Simulation summary

r2SCAN meta-GGA run on KSrRu4As4 (space group P4/mmm) finished: bulk modulus = 60 GPa
PBE+D3(BJ) run on W2S3Se (space group Pm), sheet, 2 layers finished: cleaving energy = 0.59 J/m2